First-principles data

CsTa(PO4)2 in C2/m was studied in r2SCAN+rVV10, harmonic, at constant volume, where its CV(298 K) from r2SCAN harmonic phonons equals 202 J/(mol K).

monoclinic Ag2Zn8Ga in C2/m was studied in r²SCAN, where its formation energy relative to the convex hull equals 57 meV per atom, its cohesion energy equals 1.82 eV per atom, its density of states at the Fermi energy equals 0.26 per eV per atom, its bare electronic specific heat coefficient γ equals 6.8 mJ/(mol K²) and its crystallographic density Dx equals 8.09 g/cm3.

Within r²SCAN, tetragonal Ag2Zn in I4/mmm is found to have a formation energy relative to the convex hull of 14 meV per atom, a cohesion energy of 2.43 eV per atom, a density of states at the Fermi energy of 0.25 per eV per atom, a bare electronic specific heat coefficient γ of 1.80 mJ/(mol K²) and a crystallographic density Dx of 9.68 g/cm3.

tetragonal Sr2Ag2In in P4/mbm was studied in r²SCAN, where its formation energy relative to the convex hull equals 53 meV per atom, its cohesion energy equals 2.69 eV per atom, its density of states at the Fermi energy equals 0.55 per eV per atom, its bare electronic specific heat coefficient γ equals 6.50 mJ/(mol K²) and its crystallographic density Dx equals 5.83 g/cm3.